DFT results

Crystal	Symmetry	Method	Unit cell volume (8 atoms) [Å³]
Ta6GaSi	P-6m2, #187	r²SCAN	136.7